Simulation summary

SrLaPt$_{2}$Ga$_{2}$ in P-3m1, trigonal by DFT-r2SCAN → resistivity times mean free path along worst axis 19.1 ×10⁻¹⁶ Ω m²
Nb$_{4}$CoSi in P4/mcc, tetragonal by DFT-r2SCAN → unscreened plasma energy of free electrons 2.69 eV, least unscreened plasma energy over polarisations 2.51 eV, lowest plasmon 19.68 eV, sunlight absorbed by an opaque piece 40 %, daylight through a 10 nm film 14 %, width of hyperbolic range 0.00 eV